DFT results

## SrCuSbOS2 (space group P21/m)
r2SCAN+rVV10 results
energy of formation: -1.4 eV/atom

## Ga3Te4Cl (space group Cm)
r2SCAN+rVV10 results
energy of formation: -0.6 eV/atom

## TlInSeS (space group P63/mmc)
r2SCAN+rVV10 results
energy of formation: -0.7 eV/atom

## Cu2MoRu intermetallic (space group P4/mmm)
PET-MAD-S 1.6 (machine-learned potential) results
energy of formation: 0.3 eV/atom

## LaCuOTe (space group P4/nmm)
r²SCAN results
energy of formation: -2.1 eV/atom

## rubidium strontium chloride (RbSrCl3) (space group P4/mmm)
r2SCAN+rVV10 results
energy of formation: -2.6 eV/atom

## strontium lutetium technetium hydride (SrLuTcH6) (space group F-43m)
r²SCAN results
energy of formation: -0.6 eV/atom

## lithium magnesium nitride (Li5Mg2N3) (space group R3m)
r²SCAN results
energy of formation: -0.6 eV/atom

## Hg2PO3F (space group P1)
vdW-DF3-opt2 results
energy of formation: -1.6 eV/atom

## Sc2Mg3Zn7 (space group P-3m1)
r²SCAN results
energy of formation: -0.3 eV/atom

## InAl2PAs2 (space group P3m1)
PBEsol results
energy of formation: -0.4 eV/atom

## Cs5I4Br (space group Immm)
r2SCAN+rVV10 results
energy of formation: -1.8 eV/atom